| Formula | Symmetry | Theory | Work function φ [eV] |
|---|---|---|---|
| (110)-oriented cubic Sc₃SnN surface | Pm3̄m, No. 221 | r²SCAN | 2.82 |